At the r2SCAN and r2SCAN+rVV10 level, InSbSe (Cm) shows a largest ω$_{LO}$ among the polar modes of 221 cm⁻¹.

At the rev-vdW-DF2 level, Mo$_{4}$SSe$_{3}$Te$_{4}$ (Cm) shows a cell volume per atom of 23 Å^3/atom.

At the DFT-r2SCAN level, Ca$_{3}$CrN$_{3}$ (Cmcm) shows a formation energy per atom of -1.1 eV atom⁻¹.

According to DFT-r2SCAN, Zr2Ni3Ga (P63/mmc) has an EFG tensor eigenvalue V$_{zz}$ for Zr of 0.68 ×10²¹ V/m², a η of the EFG at Zr of 0.00, a magnitude of the Zr quadrupole coupling constant of 2.91 MHz, a highest pure quadrupole resonance frequency of zirconium of 0.873 MHz, an EFG tensor eigenvalue V$_{zz}$ for Ni of 0.73 ×10²¹ V/m² and a η of the EFG at Ni of 0.79.

At the DFT-PBEsol level, PtGeTe (Pmn2$_{1}$) shows an intrinsic resistivity at 300 K of 21 μΩ cm.

At the r2SCAN+SOC level, electron carriers in C$_{16}$H$_{6}$O$_{8}$Pb$_{2}$ (C2/m) shows a Seebeck coefficient at 900 K and a carrier concentration of 1e+18 cm⁻³ of -693 uV/K, a Seebeck coefficient at 900 K and a carrier concentration of 1e+19 cm⁻³ of -495 uV/K, a Seebeck coefficient at 900 K and a carrier concentration of 1e+20 cm⁻³ of -299 uV/K and a Seebeck coefficient at 900 K and a carrier concentration of 1e+21 cm⁻³ of -119 uV/K.

According to DFT-r2SCAN, the NaLiTlMgSbSe$_{4}$ (10$\bar{1}$1) surface (R3m) has a surface energy σ of 0.3 J/m^2.

At the DFT-r2SCAN level, ZrCoSi (Pnma) shows a volumetric mass density of 6.68 g/cm³, an energy relative to competing phases of -37 meV per atom, a cohesive energy E$_{c}$ of 5.84 eV atom⁻¹ and a N(E$_{F}$) of 0.45 per eV per atom.

According to r2SCANh, Ga$_{2}$Se$_{5}$ (P2$_{1}$2$_{1}$2) has an ε$_{inf}$ of 6.93, a frequency of the softest optical mode at the Brillouin-zone center of 32 cm⁻¹ and an ω$_{max}$(Γ) with LO–TO splitting of 294 cm⁻¹.

According to r2SCAN+rVV10, Cs$_{2}$OsO$_{3}$ (P6$_{3}$/mmc) (remark: has imaginary modes; without LO-TO splitting) has an ω$_{max}$(Γ) of 913 cm⁻¹.

According to DFT-r2SCAN, TiVO$_{4}$ (Pnc2) has a formation energy per atom of -2.9 eV atom⁻¹.

At the DFT-PBEsol level, SnS (Pm-3m) shows a density of electronic states g(E) within roughly 0.2 eV on either side of the Fermi level of 0.523 states/eV per atom and a mean Fermi velocity ⟨v$_{F}$⟩ of 6.661 10⁵ m/s.

At the r2SCAN with HSE06 band edges level, a nitrogen-on-arsenic antisite defect in orthorhombic Ca$_{3}$AsN (defect formation energy minimized over growth conditions) shows a formation energy with the Fermi level at midgap of 1.35 eV.

At the DFT-HSE06 level, selenium incorporated on the tellurium sublattice (8-fold site) in Ni$_{6}$GeTe$_{2}$ (I4mm) (1/8 substitution) shows a density of electronic states g(E) within roughly 0.4 eV on either side of the Fermi level of 0.373 states/eV per atom.

At the DFT-r2SCAN level, Pd5AuTe (No. 123) shows a compression modulus of 149 GPa.

At the DFT-r2SCAN level, MgZn$_{4}$ (Cmcm) shows a free-carrier plasma frequency of 7.12 eV, a root-mean-square Fermi velocity of 11.7 ×10⁵ m/s, a ρλ of 11.9 ×10⁻¹⁶ Ω m², a lowest Drude plasma frequency of 5.69 eV, a largest intraband plasma frequency of 7.85 eV and a ρ × λ (best axis) of 10.2 ×10⁻¹⁶ Ω m².

At the DFT-r2SCAN level, CrB4 (Pnnm) shows a Cr rms displacement from equilibrium along a, ⟨u_a²⟩^(1/2), at 298 K of 0.041 angstrom, a square root of the b-axis mean-square displacement of Cr at 298 K of 0.037 angstrom, a root-mean-square displacement of chromium along the c axis at 298 K of 0.043 angstrom, a B rms displacement from equilibrium along a, ⟨u_a²⟩^(1/2), at 298 K of 0.061 angstrom, a square root of the b-axis mean-square displacement of B at 298 K of 0.055 angstrom and a root-mean-square displacement of boron along the c axis at 298 K of 0.060 angstrom.

According to r2SCAN+rVV10 with HSE06 band edges, a missing radium atom in Ra$_{2}$SrSe$_{3}$ (P$\bar{3}$m1) (defect formation energy minimized over growth conditions) has a formation energy with the Fermi level at midgap of 1.32 eV.

At the r2SCAN with HSE06 band edges level, Sb vacancy in CuNiSbS3 (P212121) shows a (1+/1−) thermodynamic transition level above the valence band edge of 0.38 eV, a (1+/1−) thermodynamic transition level below the conduction band edge of 1.04 eV, a (1−/2−) thermodynamic transition level above the valence band edge of 0.68 eV, a (1−/2−) thermodynamic transition level below the conduction band edge of 0.74 eV, a (2−/3−) thermodynamic transition level above the valence band edge of 1.11 eV and a (2−/3−) thermodynamic transition level below the conduction band edge of 0.31 eV.

According to r2SCAN+rVV10, P2/c YTaO4(010) on P-3m1 La2O3(0001) has a work of interfacial separation of 1.24 J/m^2, a minimum interfacial distance of 2.22 angstrom and an interface dipole of 0.787 eV.

At the DFT-r2SCAN level, Y$_{3}$Mg$_{2}$Pd$_{4}$ (C2/m) shows a mean Bader effective charge Q$_{B}$ of Y of 1.65 e, a mean Bader effective charge Q$_{B}$ of Mg of 1.43 e and a mean Bader effective charge Q$_{B}$ of Pd of -1.95 e.

According to DFT-r2SCAN, Hf$_{2}$Co$_{2}$Ga (Immm) has an unscreened Drude plasma frequency ħω_p of 3.92 eV, a minimum Drude plasma frequency over polarization directions of 2.82 eV, a position of the lowest plasmon resonance of 16.63 eV, a localised surface plasmon Q factor (−ε$_{1}$/ε$_{2}$) for 633 nm light of 0.06, a solar absorptance α$_{s}$ (opaque) of 42 % and a visible light transmittance of a 10 nm film of 24 %.

At the r2SCAN+SOC level, SrCaZnSb2 (Cmc21) (remark: The undoped crystal's own electrons and holes change the coefficient by 10 μV/K or more up to 10¹⁹ per cm³ at 600 K and up to 10¹⁹ at 900 K, and the second set's often at heavier doping and lower temperature too. Those values, of which some even have their sign reversed, hang on the gap, and on giving electrons and holes the same relaxation time. r2SCAN usually makes a gap too narrow. HSE06 gives these bands a gap of 0.42 eV) shows a Seebeck coefficient at zero doping and T = 600 K of -35 uV/K and a Seebeck coefficient at zero doping and T = 900 K of -37 uV/K.

According to r2SCAN+rVV10, the orthorhombic ZnSb(010)/tetragonal CuGaSe$_{2}$(101) interface has a work of interfacial separation of 0.533 J/m^2, a minimum interfacial distance of 2.40 angstrom and an interface dipole of -0.574 eV.